Simulation summary

diarsenic triselenide (P-1) / r2SCAN+rVV10 and r2SCAN / electron Fröhlich coupling constant: 0.438 / electron-polaron binding energy Eb: 9.7 meV / polaron effective mass m*p (electron): 0.61 m_e / hole Fröhlich coupling constant: 0.577 / polaron binding energy for holes: 13 meV / h⁺ polaron eff. mass: 1.1 m_e
Ag₈Sb (I4/mmm), (100) facet, 8.7 Å thick / optPBE-vdW (remark: doubtful) / WF: 4.5 eV
tetragonal O₄V₂Zn, +2% equibiaxial strain in (100) / MACE-MPA-0 (machine-learned potential) / strain energy Es: 6.479 meV/atom / average in-plane stress (tensile positive): 4.556 GPa
Cu₂Ga₂MgY (P-3m1) / r2SCAN / K0: 89 GPa
LaMoO₅ (P2₁/c) / r2SCAN / E_above_hull: 59 meV/atom / atomization energy per atom: 6.03 eV per atom / ρ: 4.56 g/cc
BPt₂ (Pnnm) / PET-OMat-S (machine-learned potential) / cell volume per atom: 13 A^3/atom
BaP₂Sn (C2/c), Mössbauer hyperfine parameters of 119Sn / r2SCAN+rVV10 / site-averaged isomer shift δIS (CaSnO₃ or SnO₂ reference): 1.54 mm/s
AlNiSi (F-43m), (331) facet, spin-paired calculation / r2SCAN / surface formation energy: 1.8 J m-2
FrCeCuS3 (Cmcm) / r2SCAN+rVV10 / electron band mass: 28.00 m_e
NiScSn (P6₃mc) / WC (remark: doubtful: it includes the strain energy of another functional's geometry) / formation energy from the elements: -0.7 eV per atom
Cu₃Ga₄MgSr₂ (P-4m2) / r2SCAN / Mg quadrupolar coupling constant CQ (absolute value): 2.80 MHz / highest nuclear quadrupole resonance frequency of magnesium: 0.841 MHz
TiAuZn2, (110) film, about 9 Å thick / vdW-DF2 / WF: 4.8 eV
ZrSeS (Pmn21) / r2SCAN+rVV10 / E_above_hull: 10 meV/atom / atomization energy per atom: 5.59 eV per atom / ρ: 4.52 g/cc
Ce₃LiS₄ (Pm-3m) / r2SCAN / cell volume per atom: 24 A^3/atom
AgB₂Rh₅Sc₂ (P4/mbm) / r2SCAN / DOS at the Fermi level: 0.48 per eV per atom
Al₂Ca₂O₉Sn₂ (Pbcn), calcium-site lanthanum (La_{Ca}), growth conditions most conducive to defect formation / r2SCAN with HSE06 band edges (remark: further charges may be stable) / formation energy (EF = Eg/2): -0.59 eV
cobalt phosphosulphide (Pbca) / r2SCAN shifted to the HSE06 gap / n∞: 3.77 / high-frequency relative permittivity: 14.2 / real refractive index (589 nm): 4.53 / long-wavelength birefringence: 0.048 / birefringence (λ = 589 nm): 0.194 / direct absorption onset at α = 1 μm⁻¹: 2.18 eV
Cd₂Se₃Zn (Imm2), CB electrons / r2SCAN + SOC / S (900 K, doping 1e+18 cm⁻³): -360 μV/K / S (900 K, doping 1e+19 cm⁻³): -178 μV/K / S (900 K, doping 1e+20 cm⁻³): -62 μV/K
Ca₄Rh (Cmce) / r2SCAN+rVV10 / imaginary part of the interband dielectric function at 0.5 eV: 81 / imaginary part of the interband dielectric function at 0.75 eV: 43 / imaginary part of the interband dielectric function at 1 eV: 24 / imaginary part of the interband dielectric function at 1.25 eV: 15 / imaginary part of the interband dielectric function at 1.5 eV: 9.2 / imaginary part of the interband dielectric function at 2 eV: 5.9
C₂H₆N₄O₄PRb (Fdd2), temperature: 300 K / r2SCAN+rVV10 / κ-weighted median phonon speed: 2.2 km s⁻¹
F₆PuRbZn (Imma) / HSE06 / computed band gap Eg: 3.9 eV
CuNb₂Se₆ (C2/m), two-dimensional (2D) nanosheet, N = 2 layers / rVV10 / cleavage energy: 0.5 J m-2
Co₂Mg₄Sc₅ (Pbam) / r2SCAN / largest sphere-integrated spin magnetic moment: 1.13 Bohr magnetons / energy of the lowest competing magnetic order relative to the lowest altermagnetic order: -7.8 meV per magnetic atom
MgMn₂O₆Sn (R3) / PBEsol / computed largest energy gap near the Fermi level: 0.792 eV / computed ε(lowest unoccupied) − ε(highest occupied): 0.000 eV